DFT results

MgMn(CO3)2 in R-3, temperature: 300 / Boltzmann equation in r2SCAN+U / mean relative phonon linewidth at 300 K (BTE, r2SCAN+U) 1.38 % / relative contribution of phonon coherences to the lattice thermal conductivity at 300 K (BTE, r2SCAN+U) 3.73 %
NiPtRh2O6 in R3, temperature: 300 / Boltzmann equation in r2SCAN+U / mean relative phonon linewidth at 300 K (BTE, r2SCAN+U) 0.54 % / relative contribution of phonon coherences to the lattice thermal conductivity at 300 K (BTE, r2SCAN+U) 0.32 %